Ba4BiSbN (I4mm) by r2SCAN+rVV10 -> orbital-resolved DOS at EF for Ba 5d (eV⁻¹ per Ba atom) 0.12, orbital-resolved DOS at EF for Bi 6s (eV⁻¹ per Bi atom) 0.002, orbital-resolved DOS at EF for Bi 6p (eV⁻¹ per Bi atom) 1.11, orbital-resolved DOS at EF for Sb 5s (eV⁻¹ per Sb atom) 0.004, orbital-resolved DOS at EF for Sb 5p (eV⁻¹ per Sb atom) 0.87, orbital-resolved DOS at EF for N 2p (eV⁻¹ per N atom) 0.49